Computed values

With r2SCAN+rVV10, we obtain for monoclinic Sr$_2$GaSnAs in P2$_1$/m an energy above the convex hull of 49 meV/atom, a cohesive energy of the solid of 3.58 eV atom⁻¹, a total density of states (TDOS) at E$_F$ of 0.03 per eV per atom, an unrenormalized Sommerfeld coefficient γ$_0$ of 0.40 mJ/(mol K²), a ρ of 4.67 g/cc and an E$_{form}$ (SOC) of -0.896 eV atom⁻¹. Calculations on tetragonal ordered AlSb$_{0.5}$P$_{0.5}$ in I$\bar{4}$2d with r2SCAN+rVV10 yield a vibrational entropy S$_{vib}$ at T = 50 K of 5.0 J/(mol K), a vibrational entropy S$_{vib}$ at T = 100 K of 15.8 J/(mol K), a vibrational entropy S$_{vib}$ at T = 200 K of 36.4 J/(mol K), a vibrational entropy S$_{vib}$ at T = 298 K of 52.6 J/(mol K), a vibrational entropy S$_{vib}$ at T = 600 K of 84.8 J/(mol K) and a vibrational entropy S$_{vib}$ at T = 1000 K of 109.6 J/(mol K). With r2SCAN, we obtain for orthorhombic La$_3$PdO in Pnma an energy above the convex hull of 29 meV/atom, a cohesive energy of the solid of 5.30 eV atom⁻¹, a total density of states (TDOS) at E$_F$ of 0.74 per eV per atom, an unrenormalized Sommerfeld coefficient γ$_0$ of 8.75 mJ/(mol K²) and a ρ of 7.24 g/cc. With r2SCAN, we obtain for orthorhombic MgZrCu$_3$ in Cmcm an energy above the convex hull of 83 meV/atom, a cohesive energy of the solid of 3.91 eV atom⁻¹, a total density of states (TDOS) at E$_F$ of 0.54 per eV per atom, an unrenormalized Sommerfeld coefficient γ$_0$ of 6.40 mJ/(mol K²) and a ρ of 6.61 g/cc.